First-principles data

When Ba4PdZn3 [Pmm2, #25] is calculated with r2SCAN, the colour CIELAB (L*) is 79, the colour CIELAB (a*) is -1, the colour CIELAB (b*) is 18 and the colour CIELAB (C*) is 18.
We ran r2SCAN on Cu2Er2In [P4/mbm, #127] and found that its colour CIELAB (L*) is 76, its colour CIELAB (a*) is 8, its colour CIELAB (b*) is 3 and its colour CIELAB (C*) is 9.
We ran r2SCAN on AgBaCu [I-4m2, #119] and found that its colour CIELAB (L*) is 82, its colour CIELAB (a*) is 2, its colour CIELAB (b*) is 12 and its colour CIELAB (C*) is 13.
When NbTa4W4 [I4/mmm, #139] is calculated with r2SCAN, the colour CIELAB (L*) is 78, the colour CIELAB (a*) is 1, the colour CIELAB (b*) is 2 and the colour CIELAB (C*) is 2.
We ran r2SCAN on Ag8AuPd2 [C2/m, #12] and found that its colour CIELAB (L*) is 84, its colour CIELAB (a*) is 2, its colour CIELAB (b*) is 8 and its colour CIELAB (C*) is 8.
When AgClI [C2/m, #12] is calculated with r2SCAN+rVV10, the colour CIELAB (L*) is 70, the colour CIELAB (a*) is 2, the colour CIELAB (b*) is 13 and the colour CIELAB (C*) is 13.
We ran r2SCAN on Mn2Co4GaGe [R-3m] and found that its colour CIELAB (L*) is 74, its colour CIELAB (a*) is -2, its colour CIELAB (b*) is -7 and its colour CIELAB (C*) is 7.
When Sc4Ag3Ga [R-3m] is calculated with r2SCAN, the colour CIELAB (L*) is 71, the colour CIELAB (a*) is 2, the colour CIELAB (b*) is -2 and the colour CIELAB (C*) is 2.
When CrHf2Ir [Fm-3m, #225] is calculated with r2SCAN, the colour CIELAB (L*) is 77, the colour CIELAB (a*) is -1, the colour CIELAB (b*) is 1 and the colour CIELAB (C*) is 2.
When La5ScZn6 [Immm, #71] is calculated with r2SCAN, the colour CIELAB (L*) is 82, the colour CIELAB (a*) is -2, the colour CIELAB (b*) is 1 and the colour CIELAB (C*) is 2.
We ran r2SCAN+rVV10 on PtSe2TeY4 [P2/m, #10] and found that its colour CIELAB (L*) is 58, its colour CIELAB (a*) is -1, its colour CIELAB (b*) is 2 and its colour CIELAB (C*) is 2.
We ran r2SCAN on AuInLa [P-62m, #189] and found that its colour CIELAB (L*) is 81, its colour CIELAB (a*) is -2, its colour CIELAB (b*) is 5 and its colour CIELAB (C*) is 5.
When Al4Ir3La2Zn [P-4m2, #115] is calculated with r2SCAN, the colour CIELAB (L*) is 78, the colour CIELAB (a*) is 1, the colour CIELAB (b*) is -3 and the colour CIELAB (C*) is 3.
When AgGeIrSr [P4/nmm, #129] is calculated with r2SCAN, the colour CIELAB (L*) is 74, the colour CIELAB (a*) is 7, the colour CIELAB (b*) is 6 and the colour CIELAB (C*) is 9.
We ran r2SCAN on Ba2Ga5Pt3 [Ibam, #72] and found that its colour CIELAB (L*) is 79, its colour CIELAB (a*) is 0.00, its colour CIELAB (b*) is 8 and its colour CIELAB (C*) is 8.
We ran r2SCAN+U on Mn2Rh2O7 [Fd-3m] and found that its colour CIELAB (L*) is 53, its colour CIELAB (a*) is 21, its colour CIELAB (b*) is 19 and its colour CIELAB (C*) is 28.